Formula  Method  Remark  Total thermal conductivity (100 K) [W/(m K)]  Total thermal conductivity (150 K) [W/(m K)]  Total thermal conductivity (200 K) [W/(m K)]  Total thermal conductivity (250 K) [W/(m K)]  Total thermal conductivity (400 K) [W/(m K)]  Total thermal conductivity (500 K) [W/(m K)]
amorphous zirconium-silicon (68 at.% Zr and 32 at.% Si)  r2SCAN  a learned potential made the glass; this method failed its lab check  1.62  2.29  2.93  3.55  5.43  6.71